DFT results

compound & space group & system & functional & result \\
\hline
Zr0.625Ru0.375O2 & Pbcn & random alloy & r2SCAN & mean separation between nearest-neighbor zirconium and oxygen atoms 2.10 Å; mean separation between nearest-neighbor ruthenium and oxygen atoms 2.01 Å \\
Al$_{0.5}$Pd$_{0.5}$F$_3$ & R$\bar{3}$c & disordered solid solution & r2SCAN & mean separation between nearest-neighbor aluminum and fluorine atoms 1.82 Å; mean separation between nearest-neighbor palladium and fluorine atoms 2.01 Å \\
Co$_{0.5}$Fe$_{0.5}$B & Pnma & disordered solid solution & r2SCAN & mean separation between nearest-neighbor cobalt and boron atoms 2.12 Å; mean separation between nearest-neighbor iron and boron atoms 2.14 Å \\
HfSe1.5S1.5 & P21/m & random alloy & r2SCAN+rVV10 & mean separation between nearest-neighbor hafnium and selenium atoms 2.75 Å; mean separation between nearest-neighbor hafnium and sulfur atoms 2.68 Å; average NN distance d(Se–Se) 2.35 Å; mean separation between nearest-neighbor selenium and sulfur atoms 2.23 Å; average NN distance d(S–S) 2.08 Å \\